Simulation summary

Crystal & Space group & Functional & Result \\
\hline
Ba4Au3In & Pmm2, No. 25 & r2SCAN & field gradient Vzz (In) 7.97 ×10²¹ V/m²; field gradient's asymmetry (In) 0.31; quadrupole coupling size (In) 149 MHz; highest NQR line (In) 24.6 MHz \\
La3Cu2AgIn3 & P-62m & r2SCAN & field gradient Vzz (La) 5.50 ×10²¹ V/m²; field gradient's asymmetry (La) 0.40; quadrupole coupling size (La) 27.4 MHz; highest NQR line (La) 5.78 MHz; field gradient Vzz (Cu) 5.70 ×10²¹ V/m²; field gradient's asymmetry (Cu) 0.00 \\
Ba2Pd4Sn3 & Cmce, No. 64 & r2SCAN & field gradient Vzz (Ba) 6.22 ×10²¹ V/m²; field gradient's asymmetry (Ba) 0.79; quadrupole coupling size (Ba) 35.5 MHz; highest NQR line (Ba) 19.5 MHz \\
La12YAl3 & P4/mmm, No. 123 & r2SCAN & field gradient Vzz (Y) -4.35 ×10²¹ V/m²; field gradient's asymmetry (Y) 0.00 \\
Ti5AuSb3 & P63/mcm, No. 193 & r2SCAN & field gradient Vzz (Sb) 4.46 ×10²¹ V/m²; quadrupole coupling size (Sb) 58.5 MHz; highest NQR line (Sb) 17.5 MHz \\
HfCo4In & F-43m, No. 216 & r2SCAN & field gradient Vzz (Hf) 0.00 ×10²¹ V/m²; field gradient Vzz (Co) -4.12 ×10²¹ V/m²; field gradient's asymmetry (Co) 0.00; quadrupole coupling size (Co) 41.8 MHz; highest NQR line (Co) 8.96 MHz; field gradient Vzz (In) 0.00 ×10²¹ V/m² \\
RbTl4I5 & Immm, No. 71 & r2SCAN+rVV10 & field gradient Vzz (Rb) -1.19 ×10²¹ V/m²; field gradient's asymmetry (Rb) 0.89; quadrupole coupling size (Rb) 3.83 MHz; highest NQR line (Rb) 2.15 MHz \\
K2TaWO6 & Fm-3m, No. 225 & r2SCAN+U & field gradient Vzz (O) 3.37 ×10²¹ V/m²; field gradient's asymmetry (O) 0.00; quadrupole coupling size (O) 2.08 MHz; highest NQR line (O) 0.625 MHz \\
C14 Laves phase NbCo2 & - & r2SCAN & field gradient Vzz (Nb) -0.42 ×10²¹ V/m²; field gradient's asymmetry (Nb) 0.00; quadrupole coupling size (Nb) 3.22 MHz; highest NQR line (Nb) 0.536 MHz \\
Tl(NH3)2Br & C2/c, No. 15 & r2SCAN+rVV10 & field gradient Vzz (Tl) -20.3 ×10²¹ V/m²; field gradient's asymmetry (Tl) 0.52; field gradient Vzz (N) -6.48 ×10²¹ V/m²; field gradient's asymmetry (N) 0.11; quadrupole coupling size (N) 3.21 MHz; highest NQR line (N) 2.49 MHz \\
Y2Ni3Ru & R-3m & r2SCAN & field gradient Vzz (Ru) -7.13 ×10²¹ V/m²; field gradient's asymmetry (Ru) 0.00; quadrupole coupling size (Ru) 79.3 MHz; highest NQR line (Ru) 23.8 MHz \\
C11H15N5OS2 & P-1 & r2SCAN+rVV10 & field gradient Vzz (O) -17.8 ×10²¹ V/m²; field gradient's asymmetry (O) 0.34; quadrupole coupling size (O) 11.0 MHz; highest NQR line (O) 3.24 MHz \\
CsPbInBr4 & I4mm, No. 107 & r2SCAN+rVV10 & field gradient Vzz (Cs) -4.40 ×10²¹ V/m²; field gradient's asymmetry (Cs) 0.00; quadrupole coupling size (Cs) 0.365 MHz; highest NQR line (Cs) 0.078 MHz; field gradient Vzz (Pb) -5.83 ×10²¹ V/m²; field gradient's asymmetry (Pb) 0.00 \\
TaNi6In & P4/mmm, No. 123 & r2SCAN & field gradient Vzz (Ta) 3.16 ×10²¹ V/m²; field gradient's asymmetry (Ta) 0.00; quadrupole coupling size (Ta) 243 MHz; highest NQR line (Ta) 52.0 MHz; field gradient Vzz (In) 1.27 ×10²¹ V/m²; field gradient's asymmetry (In) 0.00 \\
NbNi2TeSe2 & P21/m & r2SCAN+rVV10 & field gradient Vzz (Nb) -5.33 ×10²¹ V/m²; field gradient's asymmetry (Nb) 0.28; quadrupole coupling size (Nb) 41.3 MHz; highest NQR line (Nb) 6.83 MHz; field gradient Vzz (Te) -22.6 ×10²¹ V/m²; field gradient's asymmetry (Te) 0.12 \\
SrSnBr4 & P2/m & r2SCAN+rVV10 & field gradient Vzz (Sr) 2.45 ×10²¹ V/m²; field gradient's asymmetry (Sr) 0.29; quadrupole coupling size (Sr) 18.1 MHz; highest NQR line (Sr) 3.00 MHz; field gradient Vzz (Sn) 2.54 ×10²¹ V/m²; field gradient's asymmetry (Sn) 0.04 \\
Y2HfRh2 & P4/mbm, No. 127 & r2SCAN & field gradient Vzz (Rh) -8.13 ×10²¹ V/m²; field gradient's asymmetry (Rh) 0.59 \\
Pb2Cu(OH)2Br3 & I41/acd, No. 142 & r2SCAN+rVV10 & field gradient Vzz (Pb) -25.3 ×10²¹ V/m²; field gradient's asymmetry (Pb) 0.11; field gradient Vzz (Cu) -1.74 ×10²¹ V/m²; field gradient's asymmetry (Cu) 0.49; quadrupole coupling size (Cu) 9.24 MHz; highest NQR line (Cu) 4.80 MHz \\
Er2Si2O7 & C2/m, No. 12 & r2SCAN & field gradient Vzz (Si) 2.10 ×10²¹ V/m²; field gradient's asymmetry (Si) 0.36 \\
ScNb5C3 & C2/m, No. 12 & r2SCAN & field gradient Vzz (Sc) 5.73 ×10²¹ V/m²; field gradient's asymmetry (Sc) 0.70; quadrupole coupling size (Sc) 30.5 MHz; highest NQR line (Sc) 6.19 MHz \\
Y2AuAl6Si4 & R-3m, No. 166 & r2SCAN & field gradient Vzz (Y) -0.10 ×10²¹ V/m²; field gradient's asymmetry (Y) 0.00 \\
La2Pd4GaGe3 & P-4m2, No. 115 & r2SCAN & field gradient Vzz (La) 3.46 ×10²¹ V/m²; field gradient's asymmetry (La) 0.58; quadrupole coupling size (La) 17.3 MHz; highest NQR line (La) 3.57 MHz; field gradient Vzz (Ga) -5.37 ×10²¹ V/m²; field gradient's asymmetry (Ga) 0.00 \\
Ce2H2TeSe & P-3m1, No. 164 & r2SCAN & field gradient Vzz (H) -0.35 ×10²¹ V/m²; field gradient's asymmetry (H) 0.00; quadrupole coupling size (H) 0.024 MHz; highest NQR line (H) 0.018 MHz; field gradient Vzz (Te) 7.69 ×10²¹ V/m²; field gradient's asymmetry (Te) 0.00 \\
Mg5PdAu2 & Pbam, No. 55 & r2SCAN & field gradient Vzz (Pd) -1.50 ×10²¹ V/m²; field gradient's asymmetry (Pd) 0.53; quadrupole coupling size (Pd) 24.0 MHz; highest NQR line (Pd) 6.86 MHz \\